compound; space group; functional; average volume per atom [Å³/atom]
KPt2; No. 227; DFT (r2SCAN); 19.4